| Crystal | Space group | System | Method | Result |
|---|---|---|---|---|
| CrGaCoO<sub>4</sub> | P4<sub>1</sub>22, No. 91 | T = 300 K | r2SCAN+U | 50% thermal conductivity accumulation frequency 69 cm-1; 90% thermal conductivity accumulation frequency 126 cm-1 |
| Na<sub>3</sub>Cu(CO<sub>3</sub>)(PO<sub>4</sub>) | P2<sub>1</sub>/m, #11 | - | r2SCAN+U | mean Na Bader volume 8.3 Å³; mean Cu Bader volume 9.7 Å³; mean C Bader volume 3.4 Å³; mean P Bader volume 2.8 Å³; mean O Bader volume 15.4 Å³ |
| In3Ga2P4Sb | R3m | - | PET-OMAD-S (machine-learned potential) | bulk modulus B<sub>0</sub> 61 GPa |
| GaZn<sub>2</sub>Rh<sub>2</sub> | P4/mbm, No. 127 | - | r2SCAN | principal EFG component V<sub>zz</sub> at the Ga site 17.9 ×10²¹ V/m²; asymmetry parameter of the electric field gradient at Ga 0.00; absolute value of the nuclear quadrupole coupling constant of gallium 74.0 MHz; maximum gallium nuclear quadrupole resonance (NQR) frequency 37.0 MHz |